Calculated properties

- Ag2CuSn (#11): LDA unit cell volume (Z = 2) 129.9 Å³, volume per atom 16.24 Å³
- Cs3HF2 (#71): r2SCAN conventional cell volume 342.0 Å³, number of formula units Z 2
- CdHgZnSe3 (#20): Stillinger-Weber (force field) unit cell volume 625.9 Å³, number of atoms in the cell 24, volume per atom 26.08 Å³
- NaAlP2Se4S2 (#1): r²SCAN+D3(BJ)-ATM unit cell volume 233.3 Å³, number of formula units Z 1
- TiPSe (#71): r2SCAN cell volume 199.8 Å³, number of atoms in the cell 12
- Cu2HgSiS4 (Pc): PBEsol unit cell volume 300.6 Å³, number of formula units Z 2, volume per atom 18.79 Å³
- Li2MgSiSe3S (#1): N12 volume of the conventional unit cell 178.5 Å³, number of atoms in the cell 8, volume per atom 22.32 Å³
- Mn2Sb2O7 (#227): r2SCAN cell volume 1046 Å³, number of atoms in the cell 88
- Hf2SnO6 (Pbcn): r2SCAN unit cell volume 437.4 Å³, number of atoms in the cell 36
- La6Rh3Au (#11): r2SCAN unit cell volume 594.0 Å³, number of atoms in the cell 20, volume per atom 29.70 Å³
- Hf3SnO8 (#3): r2SCAN conventional cell volume 145.9 Å³, number of formula units Z 1
- PrInTe2 (R-3m): r²SCAN+rVV10 cell volume V (hexagonal axes, 12 atoms) 423.8 Å³, volume per atom 35.32 Å³
- CaRu2SiC (#63): r2SCAN unit-cell volume 302.0 Å³, number of atoms in the cell 20
- V3Mo3Sb2 (#155): r2SCAN unit cell volume (hexagonal axes) 374.5 Å³, number of formula units Z 3, volume per atom 15.60 Å³
- LaTaO4 (#88): PBEsol volume of the unit cell (24 atoms) 331.6 Å³
- Ba2TmPaO6 (#225): r2SCAN unit cell volume (Z = 4) 666.8 Å³
- Th2Sb (#140): r2SCAN volume of the conventional unit cell 373.2 Å³, number of formula units Z 4
- Th3B2C3 (#10): PBEsol cell volume V (Z = 1) 123.4 Å³
- Fe4Co3 (#166): MEAM (force field) unit-cell volume (hexagonal axes) 244.1 Å³, number of formula units Z 3, volume per atom 11.63 Å³
- ZnGa2SnP4 (#121): HSE06 cell volume 344.8 Å³, number of atoms in the cell 16
- BaGaHfN3 (Cmcm): r2SCAN conventional cell volume 365.3 Å³, number of atoms in the cell 24, volume per atom 15.22 Å³
- kyanite (Al2SiO5): PBEsol conventional cell volume (Z = 4) 294.1 Å³
- ordered Nb0.5Ta0.5HfSi2 (#47): r2SCAN unit-cell volume (8 atoms) 131.7 Å³
- Na3CaPu2S6 (#12): r2SCAN unit cell volume (24 atoms) 559.9 Å³, volume per atom 23.33 Å³
- Cu3TaO4 (#15): r2SCAN volume of the conventional unit cell 2082 Å³, number of formula units Z 20
- Ca(NH2)2 (#122): r2SCAN cell volume V (28 atoms) 366.2 Å³
- BaNbS3 (#194): r²SCAN+rVV10 unit-cell volume (Z = 2) 232.5 Å³
- HgZn2S2Se (#156): PET-MAD-S 1.6+D3(BJ) (machine-learned potential) volume of the unit cell 134.0 Å³, number of atoms in the cell 6
- ordered SnSe0.25Te0.75 (#123): r2SCAN unit cell volume 249.1 Å³, number of atoms in the cell 8
- VMoPd10 (C2/m): PET-OMat-S (machine-learned potential) unit cell volume (24 atoms) 361.4 Å³, volume per atom 15.06 Å³
- CdGaSbSe (R3m): PBEsol unit cell volume (hexagonal axes) 339.8 Å³, number of formula units Z 3
- Sn3Pt2Te10 (#164): rev-vdW-DF2 cell volume V (15 atoms) 427.4 Å³, volume per atom 28.49 Å³